Q: What does r2SCAN give for trigonal Cu2YLiAs2 (P-3m1)?
A: The unit cell volume is 98.34 Å³, the number of atoms in the cell is 6 and the volume per atom is 16.39 Å³.

Q: What does r2SCAN+rVV10 give for cubic Mg (Pm-3n)?
A: The unit cell volume is 181.8 Å³, the number of atoms in the cell is 8 and the volume per atom is 22.72 Å³.

Task: estimate the PBE result for tetragonal HfZrC2 (P4/mmm).
Answer: unit cell volume (4 atoms) 51.27 Å³

Q: What does r2SCAN give for monoclinic Zn2TeO5 (C2/c)?
A: The unit cell volume is 356.8 Å³ and the number of formula units Z is 4.